First-principles data

Crystal	Space group	System	Theory	Lowest optical phonon at the zone centre (negative if imaginary) [cm⁻¹]
CdTe (cadmium telluride)	-	+2% (001) biaxial strain, out-of-plane dimension fixed	PET-MAD-S 1.6 (machine-learned potential)	121.0
HfWN2	P-6m2	-	SevenNet-0 (machine-learned potential)	78.00
tetragonal lanthanum dicarbide	I4/mmm	under 8 GPa	DFT-PBEsol	324.1
phase III potassium nitrate	-	-	DFT-PBEsol	95.84